At the HSE06 hybrid DFT level, triclinic ZnMnSiO5 (space group #2) shows a maximum absolute site-projected moment within Mn spheres of 2.59 μ_B. At the HSE06 hybrid DFT level, triclinic Mn5Fe4O12 (space group #2) shows a maximum absolute site-projected moment within Fe spheres of 4.02 μ_B, a maximum absolute site-projected moment within Mn spheres of 4.01 μ_B and a maximum absolute site-projected moment within O spheres of 0.25 μ_B. At the HSE06 hybrid DFT level, cubic Cu6IrO8Br (space group #225) shows a maximum absolute site-projected moment within Cu spheres of 0.72 μ_B. At the HSE06 hybrid DFT level, trigonal ScInVCl6 (space group #163) shows a maximum absolute site-projected moment within V spheres of 2.49 μ_B. According to HSE06 hybrid DFT, monoclinic Rb3HgF6 (space group #14) has a maximum absolute site-projected moment within Hg spheres of 0.36 μ_B and a maximum absolute site-projected moment within F spheres of 0.17 μ_B. At the HSE06 hybrid DFT level, cubic Fr2KMoCl6 (space group #225) shows a maximum absolute site-projected moment within Mo spheres of 2.10 μ_B. At the HSE06 hybrid DFT level, triclinic C18H8CuF4N2O4 (space group #2) shows a maximum absolute site-projected moment within Cu spheres of 0.73 μ_B. At the HSE06 hybrid DFT level, monoclinic TlUBr4 (space group #15) shows a maximum absolute site-projected moment within U spheres of 2.77 μ_B. At the HSE06 hybrid DFT level, monoclinic CaN2 (calcium pernitride) (space group #15) shows a maximum absolute site-projected moment within N spheres of 0.28 μ_B. According to HSE06 hybrid DFT, monoclinic Sr4Ca4Mn7FeO24 (space group #8) has a maximum absolute site-projected moment within Fe spheres of 3.45 μ_B and a maximum absolute site-projected moment within Mn spheres of 2.66 μ_B. According to HSE06 hybrid DFT, monoclinic K2MnPO3F4 (space group #14) has a maximum absolute site-projected moment within Mn spheres of 3.28 μ_B. At the HSE06 hybrid DFT level, tetragonal GaCrAsO6 (space group #102) shows a maximum absolute site-projected moment within Cr spheres of 1.72 μ_B. According to HSE06 hybrid DFT, triclinic C14H28CoN2O12 (space group #2) has a maximum absolute site-projected moment within Co spheres of 2.66 μ_B. At the HSE06 hybrid DFT level, trigonal MnF3 (manganic fluoride) (space group #150) shows a maximum absolute site-projected moment within Mn spheres of 3.33 μ_B. Experiment gives MnF3 (monoclinic, C2/c) an ordered moment of 4 μB (for Mn, 4.2 K). At the HSE06 hybrid DFT level, monoclinic Cu2GeF8 (space group #12) shows a maximum absolute site-projected moment within Cu spheres of 0.81 μ_B and a maximum absolute site-projected moment within F spheres of 0.12 μ_B. According to HSE06 hybrid DFT, rhombohedral NaPb2IrO6 (space group #146) has a maximum absolute site-projected moment within Ir spheres of 0.87 μ_B and a maximum absolute site-projected moment within O spheres of 0.13 μ_B.